First-principles data

Formula & Symmetry & expt. & Method & Remark & Result \\
\hline
Sr2ZrSe4 & Cm & - & r2SCAN & - & mass per unit volume 4.58 g/cm3; formation energy with respect to competing phases 64 meV/atom; cohesive energy E_c 4.74 eV/atom; electronic DOS g(E_F) 0.07 per eV per atom \\
Mg7CoV8O16 & P-1, #2 & - & HSE06 & - & mass per unit volume 4.82 g/cm3; formation energy with respect to competing phases 44 meV/atom \\
fluorite-type CoSi2 & Fm-3m & density 4.95 g/cm³ (cubic), cohesive energy 341.1 kcal/mol (latent heat of sublimation) & r2SCAN & - & mass per unit volume 5.10 g/cm3; formation energy with respect to competing phases -81 meV/atom; cohesive energy E_c 5.08 eV/atom; electronic DOS g(E_F) 0.32 per eV per atom \\
non-crystalline iron-titanium-silicon-boron (57 at.% Fe, 16 at.% Ti, 11 at.% Si and 16 at.% B) & - & - & r2SCAN & a learned potential made the glass & mass density ρ_m 6.413 g/cm3; ⟨CN⟩ 12.17; mean bond length ⟨d⟩ 2.535 Å; per-atom formation energy -0.144 eV/atom \\